Computed values

Boltzmann equation in the hybrid HSE06 run on Be3PdTe4 (P-4m2, no. 115), temperature: 300 finished: mean lattice thermal conductivity at 300 K by the Boltzmann equation in HSE06 = 22.90 W/(m K), lattice thermal conductivity in its worst direction at 300 K by the Boltzmann equation in HSE06 = 7.67 W/(m K), ratio of the best direction's lattice thermal conductivity to the worst's at 300 K by the Boltzmann equation in HSE06 = 3.98, mean width of the phonons, as a share of their frequency, at 300 K by the Boltzmann equation in HSE06 = 0.29 %, share of the lattice thermal conductivity that is tunnelling between modes at 300 K by the Boltzmann equation in HSE06 = 0.43 %
Boltzmann equation in the hybrid HSE06 run on BaBi2O6 (P-31m, no. 162), temperature: 300 finished: mean lattice thermal conductivity at 300 K by the Boltzmann equation in HSE06 = 4.57 W/(m K), lattice thermal conductivity in its worst direction at 300 K by the Boltzmann equation in HSE06 = 2.61 W/(m K), ratio of the best direction's lattice thermal conductivity to the worst's at 300 K by the Boltzmann equation in HSE06 = 2.13, mean width of the phonons, as a share of their frequency, at 300 K by the Boltzmann equation in HSE06 = 1.35 %, share of the lattice thermal conductivity that is tunnelling between modes at 300 K by the Boltzmann equation in HSE06 = 2.98 %
Boltzmann equation in the hybrid HSE06 run on MgHg2CdS4 (I-42m, no. 121), temperature: 300 finished: mean lattice thermal conductivity at 300 K by the Boltzmann equation in HSE06 = 1.87 W/(m K), lattice thermal conductivity in its worst direction at 300 K by the Boltzmann equation in HSE06 = 1.46 W/(m K), ratio of the best direction's lattice thermal conductivity to the worst's at 300 K by the Boltzmann equation in HSE06 = 1.43, mean width of the phonons, as a share of their frequency, at 300 K by the Boltzmann equation in HSE06 = 2.61 %, share of the lattice thermal conductivity that is tunnelling between modes at 300 K by the Boltzmann equation in HSE06 = 6.14 %